compound, symmetry, case, theory, remark, result, measured
cubic Ba2ZnWO6, Fm-3m, +3.6% (110) biaxial strain, PET-OMAD-S (machine-learned potential), -, strain energy 24.51 meV/atom; half-trace of the in-plane stress tensor (compression negative) 7.780 GPa, -
orthorhombic NaLaTi2O6, Pmn21, -, DFT (r2SCAN), -, E above hull 23 meV/atom; atomization energy per atom 6.46 eV atom⁻¹; calculated density 5.09 g/cm^3, -
trigonal BaRuTaO6, P312, -, DFT (r2SCAN), -, ΔE to next VB (same spin) 0.07 eV, -
CsLiTl2Se2, Pmc21, -, r2SCAN+rVV10, -, average atomic basin volume of cesium from Bader analysis 37.9 Å^3; average atomic basin volume of lithium from Bader analysis 4.0 Å^3; average atomic basin volume of thallium from Bader analysis 32.7 Å^3; average atomic basin volume of selenium from Bader analysis 40.8 Å^3, -
tetragonal Cu9Fe9S16(001) slab, P-42m, "terminated by Cu2Fe2 (out of Cu5Fe3), with 8 S beneath", DFT (r2SCAN), -, work function φ 5.36 eV, -
BaTiO3/Ba0.5Ca0.5Zr0.75Ti0.25O3 on Ba0.5Ca0.5Zr0.75Ti0.25O3(001), -, -, a dielectric-dependent hybrid + spin-orbit coupling, -, barrier height for holes going from BaTiO3 to Ba0.5Ca0.5Zr0.75Ti0.25O3 0.747 eV; calculated Eg(BaTiO3) 3.095 eV; calculated Eg(Ba0.5Ca0.5Zr0.75Ti0.25O3) 4.582 eV, -
delafossite CuFeO2, -, -, revTPSS, -, spin moment at the Fe site 3.68 μ_B, "ordered moment = 4.4 μB (delafosite, for Fe)"
orthorhombic SbSe, Imm2, n-type carriers, r2SCAN + spin-orbit coupling, "The undoped crystal's own electrons and holes change the coefficient by 10 μV/K or more up to 10¹⁹ per cm³ at 300 K, up to 10²⁰ at 600 K and up to 10²⁰ at 900 K, and the second set's often at heavier doping and lower temperature too. Those values, of which some even have their sign reversed, hang on the overlap, and on giving electrons and holes the same relaxation time. r2SCAN can close a real gap. HSE06 gives these bands a gap of 0.02 eV", thermopower S with 1e+18 carriers/cm³ at 600 K 1 uV/K; thermopower S with 1e+19 carriers/cm³ at 600 K -18 uV/K; thermopower S with 1e+20 carriers/cm³ at 600 K -134 uV/K; thermopower S with 1e+21 carriers/cm³ at 600 K -61 uV/K, -
monoclinic Rb3KPd2As2, Pm, -, hybrid DFT (HSE06), -, largest unsigned sphere-projected magnetic moment among palladium sites 0.17 μ_B; largest unsigned sphere-projected magnetic moment among arsenic sites 0.16 μ_B, -
triclinic Sr4Hf3TiO12, P-1, valence-band holes, HSE06 + spin-orbit coupling, -, maximum power factor per unit relaxation time (PF/τ) at room temperature 24 ×10¹⁰ W/(m K² s); maximum power factor per unit relaxation time (PF/τ) at 600 K 42 ×10¹⁰ W/(m K² s); maximum power factor per unit relaxation time (PF/τ) at 900 K 49 ×10¹⁰ W/(m K² s), -
triclinic TlC3H2Se, P-1, -, HSE06 + spin-orbit coupling, -, ratio of electrical conductivity to relaxation time at 900 K without doping 0.00012 ×10¹⁸ per Ω m s, -
tetragonal Ge, P42/mnm, -, hybrid DFT (HSE06), -, calculated band gap 1.56 eV, -
orthorhombic Li2HgTe2, Fdd2, -, r2SCAN+rVV10, -, shear modulus of elasticity 13 GPa; Young's modulus 34 GPa, -
triclinic SrCaYBiO6, P-1, -, DFT (r2SCAN), -, Fröhlich polaron constant α of conduction electrons 2.62; electron polaron stabilization energy 148 meV; m*_pol (electron) 1.2 mₑ; mean LO phonon frequency ωLO 54 meV, -
Ir3PtGa4, P4/mmm, -, MACE-MPA-0 (machine-learned potential), -, cell volume per atom 14.4 Å^3/atom, -
Co2Ga3, P-3m1, (01-11) surface, DFT (r2SCAN), -, surface energy 1.41 J m⁻², -
Nb5Te4(100)/Y2Ti2O7(110) stack, -, -, r2SCAN+rVV10, this method failed a lab check: work of separation, interface separation energy 0.749 J m⁻², -
orthorhombic Y5Ni2Sn, Fmmm, "Sn_Ni[0], 32-atom supercell, elemental reference states", MACE-MPA-0 (machine-learned potential), -, E_f -0.74 eV, -
interface between Ta2B and β-Ga2O3(010), -, -, DFT (r2SCAN), -, interface energy 1.39 J m⁻², -
Ti3Se4(11-20)/BaGeO3(001) stack, -, -, r2SCAN+rVV10, this method failed a lab check: work of separation, interface separation energy 0.58 J m⁻², -
trigonal CaZnO2, P3m1, -, TASK, -, "excess of the minimum direct energy gap over Eg (DFT, TASK functional) 0.00 eV", -
orthorhombic Sc6AgGa5, Cmmm, -, DFT (r2SCAN), -, C44 70.6 GPa; C55 72.5 GPa; C66 13.2 GPa, -
triclinic Ca4Zn3HgAs4, P1, -, hybrid DFT (HSE06), -, calculated band gap 0.89 eV, -
"glassy Se-In-Ge (17 at.% In and 15 at.% Ge, balance Se)", -, -, r2SCAN+rVV10, a learned potential made the glass, "constant-volume specific heat (harmonic approximation, 500 K) 0.291 J/g·K; constant-volume specific heat (harmonic approximation, 600 K) 0.293 J/g·K", -
tetragonal CaCu2GeS4, I-42m, -, DFT (r2SCAN), -, E above hull 65 meV/atom; atomization energy per atom 4.06 eV atom⁻¹; calculated density 3.74 g/cm^3, -
orthorhombic La2PtAgGe4, Amm2, -, DFT (r2SCAN), -, La 5d partial density of states at the Fermi level per eV per La atom 0.37; La 4f partial density of states at the Fermi level per eV per La atom 0.096; Pt 5d partial density of states at the Fermi level per eV per Pt atom 0.22; Ag 4d partial density of states at the Fermi level per eV per Ag atom 0.070; Ge 4s partial density of states at the Fermi level per eV per Ge atom 0.052; Ge 4p partial density of states at the Fermi level per eV per Ge atom 0.26, -
SrLi2SiTe4, I-42m, +2.4% biaxial strain in the (001) plane, DFT (r2SCAN), -, cell volume per atom 31.0 Å^3/atom, -
monoclinic Al2Se3, Cc, "N_Se, position 4a, x/a = 0.16, y/b = 0.08, z/c = 0.38", r2SCAN+rVV10 with HSE06 band edges, further charges may be stable, ε(−/0) − Ev 0.63 eV; Ec − ε(−/0) 2.34 eV, -
triclinic (NH4)2Mn(H2P2O7)2·2H2O, P-1, -, r2SCAN+U+rVV10, -, E above hull 5 meV/atom; calculated density 2.18 g/cm^3, -
Sb2S2Te, -, "2D slab, bilayer, 0° twist, S atop S", rev-vdW-DF2, -, calculated band gap 0.95 eV, -
triclinic La4Mn3TiO12, P-1, -, r2SCAN+U, -, compression modulus 152 GPa, -
cubic In4SbN3, Pm-3m, -, hybrid DFT (HSE06), doubtful: it includes the strain energy of another functional's geometry, heat of formation 1.02 eV atom⁻¹, -